DFT results

Compound & Space group & Theory & Energy above hull [meV/atom] & Cohesive energy [eV/atom] & States at Fermi level [per eV per atom] & Unenhanced Sommerfeld coefficient [mJ/(mol K²)] & Density [g/cm³] & Formation energy with spin-orbit coupling [eV/atom] \\
\hline
Sn4BiSb2 & R-3m & r2SCAN+rVV10 & 36 & 3.12 & 0.33 & 5.46 & 7.43 & 0.032 \\